| compound | symmetry | theory | result |
|---|---|---|---|
| kesterite CuAgZnSnS$_4$ | - | r2SCAN+SOC | unit cell volume (Z = 2) 340.9 Å³ |
| TiTa$_4$NbC$_6$ | P3m1 | r2SCAN meta-GGA | unit cell volume 131.8 Å³; number of formula units Z 1 |
| Mg$_3$Pd$_4$In$_2$ | P$\bar{3}$m1 | HSEsol | unit cell volume (9 atoms) 149.6 Å³; volume per atom 16.62 Å³ |
| CoAl | P-6m2 | DFT (PBEsol) | unit cell volume (Z = 1) 23.78 Å³ |
| NpPd$_3$ | P6$_3$/mmc | DFT-LDA | unit cell volume (Z = 4) 262.9 Å³ |
| Zn$_2$SnO$_4$ | Pbam | DFT (PBE) | unit cell volume (14 atoms) 169.4 Å³ |
| Ti3Al3C5 | P63/mmc | PET-OMAD-S (machine-learned potential) | unit cell volume 231.8 Å³; number of atoms in the cell 22 |
| ordered Ta$_{0.5}$Nb$_{0.5}$W | Fm$\bar{3}$m | DFT (PBEsol) | unit cell volume (16 atoms) 263.7 Å³; volume per atom 16.48 Å³ |
| Cd$_{13}$Sb$_{10}$ | P$\bar{1}$ | r2SCAN+rVV10 | unit cell volume 1288 Å³; number of formula units Z 2; volume per atom 27.99 Å³ |
| Tc$_2$MnB | Cmcm | r2SCAN meta-GGA | unit cell volume 189.1 Å³; number of formula units Z 4 |
| TaPt$_3$ | Fmmm | PET-OMat-S (machine-learned potential) | unit cell volume 253.9 Å³; number of atoms in the cell 16; volume per atom 15.87 Å³ |
| Al$_2$O$_2$ClF | Pmmn | r2SCAN+rVV10 | unit cell volume 145.0 Å³; number of formula units Z 2; volume per atom 12.08 Å³ |
| Lu$_2$GaTe | R$\bar{3}$m | PET-MAD-S 1.6 (machine-learned potential) | unit cell volume (hexagonal axes, Z = 3) 312.0 Å³ |
| MgGa$_2$Te$_4$ | P$\bar{4}$2m | PBEsol+D3(BJ)-ATM | unit cell volume 210.0 Å³; number of formula units Z 1 |
| FeAl | Pm-3m | SevenNet-0 (machine-learned potential) | unit cell volume 23.65 Å³; number of formula units Z 1 |
| B2 ZrRu | Pm-3m | DFT (PBEsol) | unit cell volume (Z = 1) 33.72 Å³ |